Simulation summary

When Ga vacancy in Sr5Ga6O14 (space group P21/c) (site 4e at 0.39 0.06 0.21, in the growth that favours it most) is calculated with r²SCAN with HSE06 band edges (remark: further charges may be stable), the E$_{f}$(q = -3, E$_{F}$ = E$_{VBM}$) is 10.59 eV. When a N substitutional on O (N$_{O}$) in AgAlO$_{2}$ (space group P6$_{3}$/mmc, hexagonal) (in equilibrium with the host's decomposition products) is calculated with r²SCAN with HSE06 band edges, the E$_{f}$(q = -1, E$_{F}$ = E$_{VBM}$) is 6.44 eV. We ran r²SCAN with HSE06 band edges on the N vacancy (V$_{N}$) in Sr$_{3}$GaN$_{3}$ (space group P6$_{3}$/m, hexagonal) (defect formation energy minimized over growth conditions) (remark: further charges may be stable) and found that its E$_{f}$(q = +3, E$_{F}$ = E$_{VBM}$) is -1.75 eV, its E$_{f}$(q = +2, E$_{F}$ = E$_{VBM}$) is -1.75 eV, its E$_{f}$(q = +1, E$_{F}$ = E$_{VBM}$) is -1.22 eV and its E$_{f}$(q = 0, E$_{F}$ = E$_{VBM}$) is 0.18 eV. When a Cr substitutional on Cu (Cr$_{Cu}$) in AgCuCdGeSe$_{4}$ (space group I$\bar{4}$, tetragonal) (defect formation energy minimized over growth conditions) is calculated with r²SCAN+rVV10 with HSE06 band edges (remark: further charges may be stable), the E$_{f}$(q = +3, E$_{F}$ = E$_{VBM}$) is 1.80 eV, the E$_{f}$(q = +1, E$_{F}$ = E$_{VBM}$) is 0.82 eV, the E$_{f}$(q = 0, E$_{F}$ = E$_{VBM}$) is 1.58 eV and the E$_{f}$(q = -1, E$_{F}$ = E$_{VBM}$) is 3.31 eV. We ran r²SCAN+rVV10 with HSE06 band edges on Ge vacancy in Ge2SeS (space group P21/m) (site 2e at 0.11 0.25 0.37, in the growth that favours it most) and found that its E$_{f}$(q = +2, E$_{F}$ = E$_{VBM}$) is 1.66 eV, its E$_{f}$(q = 0, E$_{F}$ = E$_{VBM}$) is 1.47 eV, its E$_{f}$(q = -1, E$_{F}$ = E$_{VBM}$) is 1.61 eV and its E$_{f}$(q = -2, E$_{F}$ = E$_{VBM}$) is 1.84 eV. When a Si substitutional on Al (Si$_{Al}$) in Cu$_{2}$AlBSe$_{4}$ (space group I$\bar{4}$, tetragonal) (defect formation energy minimized over growth conditions) is calculated with r²SCAN with HSE06 band edges, the E$_{f}$(q = +1, E$_{F}$ = E$_{VBM}$) is 0.19 eV, the E$_{f}$(q = 0, E$_{F}$ = E$_{VBM}$) is 1.99 eV, the E$_{f}$(q = -1, E$_{F}$ = E$_{VBM}$) is 3.47 eV, the E$_{f}$(q = -2, E$_{F}$ = E$_{VBM}$) is 6.28 eV and the E$_{f}$(q = -3, E$_{F}$ = E$_{VBM}$) is 8.59 eV. When the O vacancy (V$_{O}$) in Bi$_{7}$Ta$_{3}$O$_{18}$ (space group P1, triclinic) (Wyckoff site 1a, (x, y, z) = (0.32, 0.47, 0.93), atomic chemical potentials minimizing the defect formation energy) is calculated with r²SCAN with HSE06 band edges (remark: further charges may be stable), the E$_{f}$(q = +2, E$_{F}$ = E$_{VBM}$) is -3.45 eV, the E$_{f}$(q = +1, E$_{F}$ = E$_{VBM}$) is -0.95 eV and the E$_{f}$(q = 0, E$_{F}$ = E$_{VBM}$) is 1.50 eV. We ran r²SCAN with HSE06 band edges on interstitial Zn in Zn3(AsO4)2 (space group P21/c) (in the growth that favours it most) and found that its E$_{f}$(q = +2, E$_{F}$ = E$_{VBM}$) is -3.33 eV and its E$_{f}$(q = 0, E$_{F}$ = E$_{VBM}$) is 3.70 eV. When an Al substitutional on Zn (Al$_{Zn}$) in Cu$_{2}$ZnGeTe$_{3}$S (space group Cm, monoclinic) (defect formation energy minimized over growth conditions) is calculated with r²SCAN+rVV10 with HSE06 band edges, the E$_{f}$(q = +1, E$_{F}$ = E$_{VBM}$) is 0.58 eV and the E$_{f}$(q = 0, E$_{F}$ = E$_{VBM}$) is 1.05 eV. We ran r²SCAN+rVV10 with HSE06 band edges on O on P's site in In4AsP3 (space group P-43m) (in the growth that favours it most) and found that its E$_{f}$(q = +1, E$_{F}$ = E$_{VBM}$) is 0.93 eV, its E$_{f}$(q = 0, E$_{F}$ = E$_{VBM}$) is 1.90 eV and its E$_{f}$(q = -1, E$_{F}$ = E$_{VBM}$) is 2.96 eV. When a Se self-interstitial (Se$_{i}$) in CdI2-type SnSe$_{2}$ (defect formation energy minimized over growth conditions) is calculated with r²SCAN+rVV10 with HSE06 band edges, the E$_{f}$(q = +2, E$_{F}$ = E$_{VBM}$) is -0.22 eV, the E$_{f}$(q = +1, E$_{F}$ = E$_{VBM}$) is 0.59 eV and the E$_{f}$(q = 0, E$_{F}$ = E$_{VBM}$) is 1.06 eV. When a Cu-on-Sc antisite (Cu$_{Sc}$) in CuScHfS$_{4}$ (space group Imma, orthorhombic) (defect formation energy minimized over growth conditions) is calculated with r²SCAN with HSE06 band edges (remark: further charges may be stable), the E$_{f}$(q = -1, E$_{F}$ = E$_{VBM}$) is 1.42 eV and the E$_{f}$(q = -2, E$_{F}$ = E$_{VBM}$) is 2.27 eV. We ran r²SCAN with HSE06 band edges on a Lu self-interstitial (Lu$_{i}$) in zircon-type LuVO$_{4}$ (defect formation energy minimized over growth conditions) (remark: further charges may be stable) and found that its E$_{f}$(q = +3, E$_{F}$ = E$_{VBM}$) is -5.38 eV, its E$_{f}$(q = +2, E$_{F}$ = E$_{VBM}$) is -2.71 eV and its E$_{f}$(q = +1, E$_{F}$ = E$_{VBM}$) is 0.53 eV. When the S vacancy (Vac$_{S}$) in Ag$_{3}$VSe$_{3}$S (space group R3m, rhombohedral) (defect formation energy minimized over growth conditions) is calculated with r²SCAN+rVV10 with HSE06 band edges (remark: further charges may be stable), the E$_{f}$(q = 0, E$_{F}$ = E$_{VBM}$) is 1.03 eV. We ran r²SCAN with HSE06 band edges on interstitial Ga in chalcopyrite CuGaS2 (space group I-42d) (in the growth that favours it most) and found that its E$_{f}$(q = +2, E$_{F}$ = E$_{VBM}$) is 1.92 eV, its E$_{f}$(q = +1, E$_{F}$ = E$_{VBM}$) is 2.26 eV, its E$_{f}$(q = 0, E$_{F}$ = E$_{VBM}$) is 4.20 eV, its E$_{f}$(q = -1, E$_{F}$ = E$_{VBM}$) is 5.57 eV and its E$_{f}$(q = -2, E$_{F}$ = E$_{VBM}$) is 7.92 eV. We ran r²SCAN with HSE06 band edges on the vanadium vacancy (Vac$_{V}$) in LaV$_{3}$O$_{9}$ (space group P2$_{1}$/m, monoclinic) (Wyckoff site 2e at 0.74, 0.25, 0.35, growth conditions giving the lowest defect formation energy) and found that its E$_{f}$(q = +1, E$_{F}$ = E$_{VBM}$) is 3.87 eV, its E$_{f}$(q = 0, E$_{F}$ = E$_{VBM}$) is 5.12 eV, its E$_{f}$(q = -1, E$_{F}$ = E$_{VBM}$) is 6.94 eV, its E$_{f}$(q = -2, E$_{F}$ = E$_{VBM}$) is 9.54 eV, its E$_{f}$(q = -4, E$_{F}$ = E$_{VBM}$) is 17.03 eV and its E$_{f}$(q = -5, E$_{F}$ = E$_{VBM}$) is 19.91 eV. When a Ti substitutional on Ta (Ti$_{Ta}$) in γ-Ba$_{4}$Ta$_{2}$O$_{9}$ (space group P6$_{3}$/m, hexagonal) (defect formation energy minimized over growth conditions) is calculated with r²SCAN with HSE06 band edges, the E$_{f}$(q = +1, E$_{F}$ = E$_{VBM}$) is -0.05 eV, the E$_{f}$(q = 0, E$_{F}$ = E$_{VBM}$) is 1.29 eV and the E$_{f}$(q = -1, E$_{F}$ = E$_{VBM}$) is 2.83 eV. When a S self-interstitial (S$_{i}$) in ordered CdTe$_{0.75}$S$_{0.25}$ (space group Pmn2$_{1}$, orthorhombic) (defect formation energy minimized over growth conditions) is calculated with r²SCAN+rVV10 with HSE06 band edges (remark: further charges may be stable), the E$_{f}$(q = -2, E$_{F}$ = E$_{VBM}$) is 4.75 eV. When Cr on Mg's site in MgCrO4 (space group Cmcm) (in equilibrium with the phases into which the crystal would decompose) is calculated with r²SCAN with HSE06 band edges, the E$_{f}$(q = +3, E$_{F}$ = E$_{VBM}$) is -1.65 eV, the E$_{f}$(q = +2, E$_{F}$ = E$_{VBM}$) is -2.02 eV, the E$_{f}$(q = +1, E$_{F}$ = E$_{VBM}$) is -1.48 eV, the E$_{f}$(q = 0, E$_{F}$ = E$_{VBM}$) is 1.44 eV, the E$_{f}$(q = -1, E$_{F}$ = E$_{VBM}$) is 5.32 eV and the E$_{f}$(q = -2, E$_{F}$ = E$_{VBM}$) is 9.76 eV. We ran r²SCAN+rVV10 with HSE06 band edges on a Sb-on-Ga antisite (Sb$_{Ga}$) in ordered Ga$_{0.5}$Al$_{0.5}$Sb (space group R3m, rhombohedral) (defect formation energy minimized over growth conditions) (remark: further charges may be stable) and found that its E$_{f}$(q = +2, E$_{F}$ = E$_{VBM}$) is 0.60 eV, its E$_{f}$(q = +1, E$_{F}$ = E$_{VBM}$) is 1.01 eV and its E$_{f}$(q = 0, E$_{F}$ = E$_{VBM}$) is 1.76 eV. We ran r²SCAN+rVV10 with HSE06 band edges on a Fe substitutional on Cd (Fe$_{Cd}$) in ordered CdSe$_{0.5}$S$_{0.5}$ (space group P$\bar{4}$m2, tetragonal) (defect formation energy minimized over growth conditions) and found that its E$_{f}$(q = +1, E$_{F}$ = E$_{VBM}$) is -0.54 eV, its E$_{f}$(q = 0, E$_{F}$ = E$_{VBM}$) is 0.40 eV and its E$_{f}$(q = -1, E$_{F}$ = E$_{VBM}$) is 2.84 eV. When a Se substitutional on As (Se$_{As}$) in RhAs$_{2}$ (space group P2$_{1}$/c, monoclinic) (Wyckoff site 4e at 0.34, 0.63, 0.13, growth conditions giving the lowest defect formation energy) is calculated with r²SCAN with HSE06 band edges (remark: further charges may be stable), the E$_{f}$(q = +1, E$_{F}$ = E$_{VBM}$) is 0.04 eV and the E$_{f}$(q = 0, E$_{F}$ = E$_{VBM}$) is 0.75 eV. When Li on K's site in K2LiGaF6 (space group Fm-3m) (in the growth that favours it most) is calculated with r²SCAN with HSE06 band edges, the E$_{f}$(q = +1, E$_{F}$ = E$_{VBM}$) is -1.04 eV, the E$_{f}$(q = 0, E$_{F}$ = E$_{VBM}$) is 0.71 eV, the E$_{f}$(q = -1, E$_{F}$ = E$_{VBM}$) is 9.24 eV and the E$_{f}$(q = -2, E$_{F}$ = E$_{VBM}$) is 16.78 eV. We ran r²SCAN with HSE06 band edges on the Al vacancy (V$_{Al}$) in Ca$_{3}$Al$_{2}$Si$_{3}$O$_{12}$ garnet (defect formation energy minimized over growth conditions) (remark: further charges may be stable) and found that its E$_{f}$(q = -2, E$_{F}$ = E$_{VBM}$) is 10.75 eV and its E$_{f}$(q = -3, E$_{F}$ = E$_{VBM}$) is 13.77 eV. When interstitial H (H$_{i}$) in Cu$_{2}$ZnSiTe$_{2}$S$_{2}$ (space group C2, monoclinic) (defect formation energy minimized over growth conditions) is calculated with r²SCAN with HSE06 band edges, the E$_{f}$(q = +1, E$_{F}$ = E$_{VBM}$) is 1.16 eV and the E$_{f}$(q = -1, E$_{F}$ = E$_{VBM}$) is 2.42 eV. When C on O's site in SrGeO3 (space group P-1) (site 2i at 0.31 0.63 0.67, in the growth that favours it most) is calculated with r²SCAN with HSE06 band edges (remark: further charges may be stable), the E$_{f}$(q = +4, E$_{F}$ = E$_{VBM}$) is -4.70 eV, the E$_{f}$(q = +3, E$_{F}$ = E$_{VBM}$) is -2.67 eV, the E$_{f}$(q = +2, E$_{F}$ = E$_{VBM}$) is -1.46 eV, the E$_{f}$(q = +1, E$_{F}$ = E$_{VBM}$) is 1.41 eV, the E$_{f}$(q = 0, E$_{F}$ = E$_{VBM}$) is 4.33 eV and the E$_{f}$(q = -1, E$_{F}$ = E$_{VBM}$) is 7.22 eV. We ran r²SCAN with HSE06 band edges on N vacancy in ScGa3N4 (space group Cm) (site 2a at 0.06 0 0.71, in the growth that favours it most) (remark: further charges may be stable) and found that its E$_{f}$(q = +3, E$_{F}$ = E$_{VBM}$) is -2.13 eV, its E$_{f}$(q = +2, E$_{F}$ = E$_{VBM}$) is -1.50 eV, its E$_{f}$(q = +1, E$_{F}$ = E$_{VBM}$) is -0.59 eV, its E$_{f}$(q = 0, E$_{F}$ = E$_{VBM}$) is 2.12 eV, its E$_{f}$(q = -1, E$_{F}$ = E$_{VBM}$) is 5.26 eV and its E$_{f}$(q = -2, E$_{F}$ = E$_{VBM}$) is 8.88 eV. When an As substitutional on Ge (As$_{Ge}$) in Sr$_{3}$Al$_{3}$Ge$_{2}$SbO$_{14}$ (space group P321, trigonal) (defect formation energy minimized over growth conditions) is calculated with r²SCAN with HSE06 band edges, the E$_{f}$(q = +1, E$_{F}$ = E$_{VBM}$) is -2.83 eV, the E$_{f}$(q = 0, E$_{F}$ = E$_{VBM}$) is 1.70 eV and the E$_{f}$(q = -1, E$_{F}$ = E$_{VBM}$) is 5.33 eV. When a C substitutional on N (C$_{N}$) in ordered Sc$_{0.125}$Ga$_{0.875}$N (space group Cm, monoclinic) (Wyckoff site 2a, (x, y, z) = (0.69, 0, 0.0), atomic chemical potentials minimizing the defect formation energy) is calculated with r²SCAN with HSE06 band edges (remark: further charges may be stable), the E$_{f}$(q = +2, E$_{F}$ = E$_{VBM}$) is 2.21 eV, the E$_{f}$(q = 0, E$_{F}$ = E$_{VBM}$) is 2.39 eV and the E$_{f}$(q = -1, E$_{F}$ = E$_{VBM}$) is 3.51 eV. We ran r²SCAN with HSE06 band edges on an O self-interstitial (O$_{i}$) in Sr$_{3}$MgPtO$_{6}$ (space group R$\bar{3}$c, rhombohedral) (defect formation energy minimized over growth conditions) (remark: further charges may be stable) and found that its E$_{f}$(q = +2, E$_{F}$ = E$_{VBM}$) is 3.01 eV, its E$_{f}$(q = 0, E$_{F}$ = E$_{VBM}$) is 2.39 eV, its E$_{f}$(q = -1, E$_{F}$ = E$_{VBM}$) is 4.54 eV and its E$_{f}$(q = -2, E$_{F}$ = E$_{VBM}$) is 7.07 eV. When a N substitutional on S (N$_{S}$) in Cu$_{2}$CdSnSe$_{2}$S$_{2}$ (space group Fmm2, orthorhombic) (defect formation energy minimized over growth conditions) is calculated with r²SCAN with HSE06 band edges, the E$_{f}$(q = 0, E$_{F}$ = E$_{VBM}$) is 3.32 eV and the E$_{f}$(q = -1, E$_{F}$ = E$_{VBM}$) is 3.37 eV. We ran r²SCAN with HSE06 band edges on a P substitutional on S (P$_{S}$) in CuBS$_{2}$ (space group I$\bar{4}$2d, tetragonal) (defect formation energy minimized over growth conditions) and found that its E$_{f}$(q = +1, E$_{F}$ = E$_{VBM}$) is 2.01 eV, its E$_{f}$(q = 0, E$_{F}$ = E$_{VBM}$) is 1.03 eV and its E$_{f}$(q = -1, E$_{F}$ = E$_{VBM}$) is 2.18 eV.